Calculated properties

r2SCAN+rVV10 predicts that Ca<sub>2</sub>P<sub>2</sub>O<sub>7</sub> (calcium pyrophosphate) (space group C2/c, monoclinic) has a unit-cell volume of 567.6 Å³ and a number of formula units Z of 4.
DFT-HSE06 predicts that Li<sub>2</sub>HgGeS<sub>2</sub>Se<sub>2</sub> (space group Fmm2, orthorhombic) has a volume of the unit cell of 733.8 Å³ and a number of formula units Z of 4.
DFT-r2SCAN gives HfZr<sub>2</sub>Ga<sub>5</sub>Bi<sub>2</sub> (space group I4/mmm, tetragonal) a volume of the conventional unit cell (20 atoms) of 403.0 Å³.
DFT-PBE gives cubic perovskite lithium barium hydride a volume of the conventional unit cell of 65.47 Å³ and a number of formula units Z of 1.
r2SCAN+rVV10 predicts that Ba2IrSbN (space group P4/mmm) has a volume of the conventional unit cell (5 atoms) of 136.4 Å³ and a volume per atom of 27.28 Å³.
DFT-PBEsol predicts that Mg<sub>2</sub>CdCo<sub>4</sub>O<sub>7</sub> (space group R3m, rhombohedral) has a cell volume (hexagonal axes, 42 atoms) of 494.0 Å³.
DFT-r2SCAN gives Sc<sub>2</sub>In<sub>2</sub>N (space group R-3m, rhombohedral) a cell volume V (hexagonal axes) of 284.8 Å³, a number of formula units Z of 3 and a volume per atom of 18.99 Å³.
DFT-PBEsol predicts that TaW2N3 (space group Pm) has a cell volume V of 61.47 Å³, a number of formula units Z of 1 and a volume per atom of 10.24 Å³.
DFT-PBEsol gives HfNbWC2 (space group R3m) a conventional cell volume (hexagonal axes) of 191.2 Å³, a number of formula units Z of 3 and a volume per atom of 12.75 Å³.
DFT-r2SCAN gives Pb<sub>4</sub>SnTe<sub>5</sub> (space group I4/mmm, tetragonal) a volume of the unit cell (20 atoms) of 688.0 Å³.
DFT-PBEsol predicts that NbRhPtZn (space group F222, orthorhombic) (remark: doubtful: it relaxed to a cell whose proportions differ from the given one's by over 8%) has a unit-cell volume (16 atoms) of 234.2 Å³ and a volume per atom of 14.64 Å³.
SevenNet-0 (machine-learned potential) predicts that LaAlO<sub>3</sub> (lanthanum aluminate) (space group P3m1, trigonal) has a unit cell volume of 70.61 Å³ and a number of atoms in the cell of 5.
DFT-r2SCAN predicts that TiSn<sub>3</sub>S<sub>4</sub>Te<sub>4</sub> (space group C2, monoclinic) has a volume of the unit cell (24 atoms) of 671.7 Å³.
DFT-r2SCAN predicts that TaNb<sub>3</sub>CN (space group Cm, monoclinic) has a unit cell volume of 166.2 Å³, a number of formula units Z of 2 and a volume per atom of 13.85 Å³.
revPBE gives BaSr2Sn3O6 (space group C2) a unit-cell volume of 470.0 Å³ and a number of atoms in the cell of 24.
DFT-PBEsol predicts that SrMg<sub>3</sub>La<sub>2</sub> (space group P4/mmm, tetragonal) has a volume of the unit cell of 189.3 Å³ and a number of atoms in the cell of 6.
HSE06+D3(BJ) gives TeOBr2 (space group Pca21) (remark: doubtful: it relaxed to a cell whose proportions differ from the given one's by over 8%) a cell volume of 396.8 Å³ and a number of atoms in the cell of 16.
DFT-r2SCAN gives Sr12RhPd6 (space group R-3) a cell volume (hexagonal axes, 57 atoms) of 2014 Å³.
r2SCAN+D4 predicts that PH<sub>4</sub>Cl (space group F-43m, cubic) has a unit cell volume of 360.7 Å³ and a number of formula units Z of 4.
DFT-r2SCAN gives NaLiRaSnS4 (space group I-4) a unit cell volume (16 atoms) of 415.8 Å³.
DFT-HSE06 gives Cd<sub>8</sub>Al (space group I4/mmm, tetragonal) a unit cell volume (18 atoms) of 392.1 Å³ and a volume per atom of 21.78 Å³.
r2SCAN+U predicts that FeCrNb<sub>2</sub>O<sub>8</sub> (space group P2, monoclinic) has a cell volume (Z = 1) of 129.6 Å³.
DFT-PBEsol predicts that Pb<sub>2</sub>CdSnSe<sub>4</sub> (space group P2/m, monoclinic) has a unit-cell volume of 210.3 Å³ and a number of formula units Z of 1.
DFT-r2SCAN predicts that LiCa2Mg2AlN4 (space group C2/m) has a conventional cell volume (40 atoms) of 487.6 Å³.